{"compound": "delta′-Ti2N", "space_group": "I41/amd", "method": "r²SCAN", "linear thermal expansion coefficient αa at 300 K [×10⁻⁶ K⁻¹]": 4.8, "thermal expansion coefficient along the b axis at 300 K [×10⁻⁶ K⁻¹]": 4.8, "linear thermal expansion coefficient along the c axis at 300 K [×10⁻⁶ K⁻¹]": 5.6}
{"compound": "orthorhombic Ti3GeO8", "space_group": "C222", "method": "r²SCAN", "linear thermal expansion coefficient αa at 300 K [×10⁻⁶ K⁻¹]": 3.5, "thermal expansion coefficient along the b axis at 300 K [×10⁻⁶ K⁻¹]": 6.8, "linear thermal expansion coefficient along the c axis at 300 K [×10⁻⁶ K⁻¹]": 4.1}
{"compound": "monoclinic Sc2Se2S", "space_group": "C2/m", "method": "r²SCAN", "linear thermal expansion coefficient αa at 300 K [×10⁻⁶ K⁻¹]": 13.1, "thermal expansion coefficient along the b axis at 300 K [×10⁻⁶ K⁻¹]": 12.2, "linear thermal expansion coefficient along the c axis at 300 K [×10⁻⁶ K⁻¹]": 12.3}
{"compound": "rhombohedral Sb", "method": "r2SCAN+rVV10", "linear thermal expansion coefficient αa at 300 K [×10⁻⁶ K⁻¹]": 8.0, "thermal expansion coefficient along the b axis at 300 K [×10⁻⁶ K⁻¹]": 8.0, "linear thermal expansion coefficient along the c axis at 300 K [×10⁻⁶ K⁻¹]": 19.8, "observed": "linear thermal expansion coefficient 8 10⁻⁶/K (in the basal plane, 293 to 373 K), linear thermal expansion coefficient 17.17 10⁻⁶/K (along c, 293 to 373 K)"}
{"compound": "monoclinic TeOF2", "space_group": "P21", "method": "r2SCAN+rVV10", "linear thermal expansion coefficient αa at 300 K [×10⁻⁶ K⁻¹]": 7.2, "thermal expansion coefficient along the b axis at 300 K [×10⁻⁶ K⁻¹]": 60.0, "linear thermal expansion coefficient along the c axis at 300 K [×10⁻⁶ K⁻¹]": -5.8}
{"compound": "wolframite-type GaTaO4", "method": "r²SCAN", "linear thermal expansion coefficient αa at 300 K [×10⁻⁶ K⁻¹]": 5.8, "thermal expansion coefficient along the b axis at 300 K [×10⁻⁶ K⁻¹]": 5.7, "linear thermal expansion coefficient along the c axis at 300 K [×10⁻⁶ K⁻¹]": 3.6}
{"compound": "orthorhombic YCuS2", "space_group": "P212121", "method": "r²SCAN", "linear thermal expansion coefficient αa at 300 K [×10⁻⁶ K⁻¹]": -3.3, "thermal expansion coefficient along the b axis at 300 K [×10⁻⁶ K⁻¹]": 29.0, "linear thermal expansion coefficient along the c axis at 300 K [×10⁻⁶ K⁻¹]": 19.5}